First-principles data

ZrRh2Au in P4/mmm by DFT-r2SCAN -> reflectance (450 nm) 60 %, reflectance (550 nm) 59 %, reflectance (633 nm) 57 %, reflectance (650 nm) 56 %
Sc3Ga5O12 in Ia-3d by DFT-r2SCAN -> density 5.26 g/cm³, energy above competing phases 51 meV/atom, cohesive energy 5.72 eV/atom
rhombohedral Cl6LiNp in R-3, #148 by r2SCAN+rVV10 -> sizes of spin moments (with spin-orbit coupling, Np) 1.93 μB, net spin moment (with spin-orbit coupling) 1.84 μB per formula unit
trigonal Cu2MgS2 in P-3m1, #164, hole transport by HSE06+SOC -> Seebeck coefficient at 600 K (doping 1e+18 per cm³) 665 μV/K, Seebeck coefficient at 600 K (doping 1e+19 per cm³) 467 μV/K, Seebeck coefficient at 600 K (doping 1e+20 per cm³) 272 μV/K, Seebeck coefficient at 600 K (doping 1e+21 per cm³) 120 μV/K
monoclinic Au2F8Mg (001) surface in P2_1/c, #14, outermost layer F, subsurface F and Au, from the bulk band edges by DFT-r2SCAN -> surface electron affinity 7.39 eV
orthorhombic Ba3PtSe2 in Immm, #71, temperature: 600 K by r2SCAN+rVV10 -> lattice thermal conductivity within one 100 nm grain (a) 1.3 W/(m K), lattice thermal conductivity within one 100 nm grain (b) 1.6 W/(m K), lattice thermal conductivity within one 100 nm grain (c) 1.2 W/(m K)
roquesite (CuInS2), pressure: 3 GPa by DFT-PBEsol -> lowest optical phonon at the zone centre (negative if imaginary) 65.98 cm⁻¹, mean lattice thermal conductivity at 300 K 10.88 W/(m K), lattice thermal conductivity across the c axis at 300 K 10.60 W/(m K), lattice thermal conductivity along the c axis at 300 K 11.45 W/(m K), mean lattice thermal conductivity at 300 K with a single isotope of each element 10.96 W/(m K) [lab value: CuInS2 (chalcopyrite, I-42d) at ambient pressure: thermal conductivity = 0.037 W/(cm K)]
hexagonal Al2CaPd4Y in P-6m2, #187 by DFT-r2SCAN -> field gradient Vzz (Al) 3.42 ×10²¹ V/m², field gradient's asymmetry (Al) 0.00, quadrupole coupling size (Al) 12.1 MHz, highest NQR line (Al) 3.64 MHz
MgSiPAs in Cc by r2SCAN+D4 -> static dielectric constant 10.4
triclinic Ba2FeN3Sr in P-1, #2 by DFT-r2SCAN -> formation energy -0.75 eV per atom
monoclinic BaO4Sr in C2/m, #12, pressure: 16 GPa by DFT-PBEsol -> onset of strong absorption (10 per μm) 6.329 eV, reflectance at 589 nm 11.72 %, refractive index at 589 nm 2.041, extinction coefficient at 589 nm 0.000, refractive index at 193 nm 2.734, extinction coefficient at 193 nm 0.206
monoclinic Ag3AlSe3 in P2_1/c, #14 by r2SCAN+rVV10 shifted to the HSE06 gap -> calculated onset above band gap 0.33 eV, onset of direct absorption at 10 per μm 2.65 eV, direct absorption at 589 nm 1.1 per μm, efficiency of an ideal solar cell 0.5 μm thick by direct absorption 17.3 %
monoclinic CCa2Ru2Si2 in C2/m, #12 by DFT-r2SCAN -> bulk modulus 97 GPa
tetragonal GeLi2S4Sr in I-42m, #121, Ge antisite on the Li site (Ge_Li), Δμ at the growth limit of lowest defect ΔH_f by r2SCAN with HSE06 band edges (remark: further charges may be stable) -> formation energy with Fermi level at valence band top (charge +3) -1.62 eV, formation energy with Fermi level at valence band top (charge +2) -1.13 eV, formation energy with Fermi level at valence band top (charge +1) -0.74 eV, formation energy with Fermi level at valence band top (charge 0) 1.79 eV, formation energy with Fermi level at valence band top (charge -1) 4.92 eV
monoclinic NbP2 in C2/m, #12, +3% biaxial strain parallel to (001) by WC -> volume 16.4 Å³ per atom
hexagonal Al3Rh2RuSc3 in P-62m, #189 by DFT-r2SCAN -> interband ε2 (0.5 eV) 70, interband ε2 (0.75 eV) 52, interband ε2 (1 eV) 31, interband ε2 (1.25 eV) 23, interband ε2 (1.5 eV) 16, interband ε2 (2 eV) 13